First-principles data

Q: What does r2SCAN give for Fe3IrN (space group Pm-3m)?
A: The total magnetic moment per atom is 1.89 μ_B/atom.

Task: estimate the r2SCAN+rVV10 result for Ga2AlSbTe6 (space group Cm).
Answer: total magnetic moment per atom 0.00 μ_B/atom

Task: estimate the r2SCAN+U result for the sodium cobalt iron fluoride NaCoFeF₆ (space group P3̄1c, trigonal).
Answer: total magnetic moment per atom 0.00 μ_B/atom

Q: What does r2SCAN give for the barium zinc gallium nitride BaZn₂Ga₂N₄ (space group P4₂/m, tetragonal)?
A: The total magnetic moment per atom is 0.00 μ_B/atom.